First-principles data

At the r²SCAN+SOC level, rhombohedral ScBN$_2$ [No. 160] shows a volume of the unit cell (hexagonal axes, Z = 3) of 120.0 Å³.

At the MACE-MPA-0 (machine-learned potential) level, hexagonal Tl$_3$Cl$_2$Br [No. 187] shows a volume of the unit cell of 219.0 Å³ and a number of formula units Z of 1.

According to DFT-r2SCAN, hexagonal RbBC$_8$ [No. 189] has a volume of the unit cell of 1697 Å³, a number of atoms in the cell of 120 and a volume per atom of 14.14 Å³.

According to r²SCAN+rVV10, K3NpCl7 [Cm] has a volume of the unit cell (Z = 2) of 687.9 Å³.

According to DFT-r2SCAN, KTi3N4 [R-3m] has a volume of the unit cell (hexagonal axes, 24 atoms) of 267.4 Å³ and a volume per atom of 11.14 Å³.

According to DFT-HSE06, monoclinic sodium bismuth tantalum oxide NaBi$_5$Ta$_4$O$_{18}$ [No. 8] has a volume of the unit cell (Z = 2) of 766.1 Å³.

According to PET-OMat-S (machine-learned potential), orthorhombic Nb-W-Mo compound Nb$_2$W$_4$Mo [No. 42] has a volume of the unit cell (28 atoms) of 465.9 Å³ and a volume per atom of 16.64 Å³.

At the DFT-PBEsol level, trigonal Rh-Au compound Rh$_7$Au$_2$ [No. 162] shows a volume of the unit cell of 128.4 Å³ and a number of formula units Z of 1.

At the DFT-r2SCAN level, tetragonal titanium niobium carbide TiNbC$_2$ [No. 123] shows a volume of the unit cell (Z = 1) of 43.41 Å³ and a volume per atom of 10.85 Å³.

According to DFT-r2SCAN, hexagonal tantalum zirconium nitride Ta$_2$ZrN$_3$ [No. 190] has a volume of the unit cell of 143.7 Å³ and a number of formula units Z of 2.

At the DFT-r2SCAN level, tetragonal silver chromium silicide Ag$_2$CrSi [No. 139] shows a volume of the unit cell (16 atoms) of 255.5 Å³ and a volume per atom of 15.97 Å³.

According to PET-MAD-S 1.6 (machine-learned potential), tetragonal strontium cobalt germanide SrCo$_2$Ge$_2$ [No. 139] has a volume of the unit cell of 174.1 Å³ and a number of formula units Z of 2.

According to DFT-PBEsol, tetragonal Sc-Zr-Ag compound Sc$_5$ZrAg$_4$ [No. 123] has a volume of the unit cell of 199.8 Å³ and a number of atoms in the cell of 10.

At the DFT-PBEsol level, MgGdIr4 [F-43m] shows a volume of the unit cell of 408.1 Å³, a number of atoms in the cell of 24 and a volume per atom of 17.00 Å³.

At the DFT-PBEsol level, cubic calcium zinc silicide Ca$_2$ZnSi [No. 225] shows a volume of the unit cell (16 atoms) of 362.1 Å³ and a volume per atom of 22.63 Å³.

According to r²SCAN+rVV10, tetragonal Tl$_6$SBr$_4$ [No. 128] has a volume of the unit cell (Z = 2) of 693.9 Å³.

At the rVV10 level, monoclinic HfNbS$_2$Te$_2$ [No. 10] shows a volume of the unit cell (6 atoms) of 151.5 Å³ and a volume per atom of 25.25 Å³.

According to DFT-PBEsol, cubic NaBaZrBiO$_6$ [No. 216] has a volume of the unit cell (Z = 4) of 574.0 Å³.

At the AM05 level, monoclinic BaSeP$_2$O$_8$ [No. 12] shows a volume of the unit cell (Z = 2) of 337.8 Å³ and a volume per atom of 14.07 Å³.

According to DFT-PBEsol, orthorhombic tungsten hafnium oxide WHfO$_4$ [No. 47] has a volume of the unit cell (Z = 2) of 142.0 Å³ and a volume per atom of 11.83 Å³.

According to DFT-PBEsol, monoclinic barium strontium magnesium germanide Ba$_4$Sr$_3$MgGe$_4$ [No. 6] has a volume of the unit cell of 396.9 Å³, a number of atoms in the cell of 12 and a volume per atom of 33.08 Å³.

According to PET-OMat-S (machine-learned potential), orthorhombic lanthanum yttrium bismuth antimonide La$_3$YBi$_3$Sb [No. 38] has a volume of the unit cell of 563.3 Å³ and a number of atoms in the cell of 16.

At the DFT-r2SCAN level, cubic Co-Ir compound CoIr$_3$ [No. 221] shows a volume of the unit cell (Z = 1) of 53.29 Å³ and a volume per atom of 13.32 Å³.

According to DFT-PBEsol, rhombohedral cobalt monoaluminide (CoAl) [No. 166] has a volume of the unit cell (hexagonal axes) of 71.78 Å³ and a number of formula units Z of 3.

At the r²SCAN+rVV10 level, tetragonal beryllium hafnium nitride BeHfN$_2$ [No. 122] shows a volume of the unit cell (Z = 4) of 158.4 Å³.

According to DFT-r2SCAN, monoclinic lanthanum aluminum germanide La$_3$Al$_2$Ge$_4$ [No. 12] has a volume of the unit cell (Z = 2) of 420.1 Å³.

According to DFT-r2SCAN, rhombohedral Ca-Pt-Zn compound Ca$_2$Pt$_3$Zn [No. 166] has a volume of the unit cell (hexagonal axes, 18 atoms) of 330.5 Å³.

At the r²SCAN+rVV10 level, orthorhombic InB$_3$N$_2$As$_2$ [No. 25] shows a volume of the unit cell of 121.0 Å³, a number of formula units Z of 1 and a volume per atom of 15.12 Å³.

At the r²SCAN+rVV10 level, monoclinic CsNb$_{16}$Si$_4$Te$_{16}$ [No. 12] shows a volume of the unit cell (Z = 2) of 1990 Å³.

At the PBEsol+U level, 2H-copper indium oxide [No. 194] shows a volume of the unit cell (Z = 2) of 109.0 Å³.

At the DFT-r2SCAN level, orthorhombic Ti$_2$O$_2$(BO$_3$) [No. 63] shows a volume of the unit cell (32 atoms) of 330.9 Å³.

According to DFT-r2SCAN, tetragonal europium aluminum germanide Eu$_2$AlGe$_2$ [No. 127] has a volume of the unit cell of 234.5 Å³ and a number of atoms in the cell of 10.